DFT-HSE06 run on CsYP2O7 in P21/c, (110) surface, ending in O over CsO and Cs, from the bulk band edges finished: surface electron affinity χ = 0.53 eV
DFT-r2SCAN run on (101)-oriented tetragonal yttrium oxyfluoride surface, top layer OF, then Y, from the bulk band edges finished: surface electron affinity χ = 0.84 eV
DFT-HSE06 run on (0001)-oriented CdI2-type germanium diiodide surface in No. 164, top layer I, then Ge, from the bulk band edges finished: surface electron affinity χ = 3.58 eV
DFT-HSE06 run on (110)-oriented MgHg3S4 surface in No. 215, top layer MgHgS2, then Hg2S2, from the bulk band edges finished: surface electron affinity χ = 4.96 eV
DFT-HSE06 run on Cu2CdGeSe3S in Cm, (010) surface, ending in CuSe over CdGeSeS, from the bulk band edges finished: surface electron affinity χ = 4.84 eV
DFT-r2SCAN run on (010)-oriented AgSnCrSe3 surface in No. 63, 7.2 Å thick layer finished: surface electron affinity χ = 4.72 eV
DFT-r2SCAN run on (010)-oriented Ba2Sc2O5 surface in No. 55, top layer O, then BaSc, from the bulk band edges finished: surface electron affinity χ = 0.79 eV
r²SCAN+rVV10 run on (110)-oriented C2H5CdN3O5S surface in No. 2, top layer H, then H, H, H, O, O, CN and H, from the bulk band edges finished: surface electron affinity χ = 1.74 eV
DFT-HSE06 run on In2BP3O12 in P63/m, (10-11) surface, ending in half a plane of O over P, from the bulk band edges finished: surface electron affinity χ = 3.14 eV
DFT-r2SCAN run on (100)-oriented La2OSe2 surface in No. 36, 4.2 Å thick layer finished: surface electron affinity χ = 2.92 eV
DFT-r2SCAN run on Ce2N2Se in P-3m1, (0001) surface, ending in half a plane of Se over Ce, from the bulk band edges finished: surface electron affinity χ = 5.27 eV
DFT-HSE06 run on (10-11)-oriented BaMn2F6 surface in No. 162, top layer F, then F and Mn, from the bulk band edges finished: surface electron affinity χ = 1.78 eV
DFT-r2SCAN run on (10-11)-oriented lanthanum fluoride selenide surface in No. 194, top layer a half layer of Se, then F, from the bulk band edges finished: surface electron affinity χ = 3.94 eV
r²SCAN+U+rVV10 run on TiBr2 in P-3m1, (01-12) surface, ending in Br over Ti, from the bulk band edges finished: surface electron affinity χ = 2.87 eV
N12 run on (001)-oriented copper tungstate surface in No. 14, 7.9 Å thick layer (remark: not the ground state) finished: surface electron affinity χ = 6.63 eV
DFT-r2SCAN run on (001)-oriented Ca2TiO4 surface in No. 70, top layer 2 O, then Ca2Ti, from the bulk band edges finished: surface electron affinity χ = 2.66 eV
r²SCAN+rVV10 run on Hg3ZnS4 in P-43m, (110) surface, ending in half a plane of Hg over S, from the bulk band edges finished: surface electron affinity χ = 6.32 eV
DFT-PBEsol run on (11-20)-oriented Cd3Zn2Se2Te3 surface in No. 160, 4.4 Å thick layer finished: surface electron affinity χ = 3.49 eV
DFT-HSE06 run on (110)-oriented MgNb2O4 surface in No. 57, top layer 2 Nb, then 3 O, from the bulk band edges finished: surface electron affinity χ = 2.44 eV
DFT-HSE06 run on CuZn2GaS4 in I-42m, (110) surface, ending in Zn2S2 over CuGaS2, from the bulk band edges finished: surface electron affinity χ = 3.67 eV
r²SCAN+U run on (10-12)-oriented ScInW2O8 surface in No. 164, top layer a half layer of O, then O, from the bulk band edges finished: surface electron affinity χ = 3.28 eV
r²SCAN+rVV10 run on (10-11)-oriented Ba5Bi3 surface in No. 193, top layer a half layer of Ba, then Bi, Ba, BaBi, Ba, Bi, 2 Ba and Bi, from the bulk band edges finished: surface electron affinity χ = 2.73 eV
DFT-HSE06 run on (110)-oriented Nd3Au3Bi4 surface in No. 220, top layer NdAu, then Bi, from the bulk band edges (remark: 4f levels left out) finished: surface electron affinity χ = 3.50 eV
DFT-HSE06 run on (100)-oriented Na2MgCl4 surface in No. 55, top layer Cl, then Cl and Na, from the bulk band edges finished: surface electron affinity χ = 1.99 eV
DFT-r2SCAN run on (001)-oriented Cu2MoO4 surface in No. 70, top layer Cu, then 2 O, from the bulk band edges finished: surface electron affinity χ = 3.80 eV
DFT-HSE06 run on (111)-oriented Ca3ZnO4 surface in No. 123, top layer CaO, then CaO and ZnO, from the bulk band edges finished: surface electron affinity χ = 0.79 eV
DFT-r2SCAN run on Pb3O4 in P42/mbc, (110) surface, ending in Pb over O, from the bulk band edges finished: surface electron affinity χ = 3.48 eV
DFT-HSE06 run on (100)-oriented C7H9BrCuN surface in No. 15, top layer 2 H, then 2 H and 2 C, from the bulk band edges finished: surface electron affinity χ = 2.30 eV
DFT-HSE06 run on (010)-oriented Cu2ZnSiSSe3 surface in No. 8, 15.4 Å thick layer finished: surface electron affinity χ = 3.92 eV
DFT-HSE06 run on (101)-oriented Cd2SnGeP4 surface in No. 82, top layer a half layer of P, then Cd, from the bulk band edges finished: surface electron affinity χ = 4.25 eV
DFT-r2SCAN run on (11-1)-oriented SrCa3IrO6 surface in No. 5, top layer Sr, then CaO2, from the bulk band edges finished: surface electron affinity χ = 2.37 eV
DFT-HSE06 run on (331)-oriented half-Heusler TaRhSn surface, top layer a half layer of Ta, then Rh, from the bulk band edges finished: surface electron affinity χ = 3.73 eV